First-principles data

Cd$_{2}$CaSb$_{2}$ (No. 164) / r²SCAN / lowest optical phonon at the zone centre (negative if imaginary): 47.31 cm⁻¹